Simulation summary

compound & symmetry & theory & result \\
\hline
NbOCl3 & P-421m & r2SCAN+rVV10 & mean on site force constant (Nb) 422 N/m; mean on site force constant (O) 241 N/m; mean on site force constant (Cl) 101 N/m \\
orthorhombic CuGaTeS & I2_12_12_1, no. 24 & r2SCAN & mean on site force constant (Cu) 58 N/m; mean on site force constant (Ga) 141 N/m; mean on site force constant (Te) 147 N/m; mean on site force constant (S) 130 N/m \\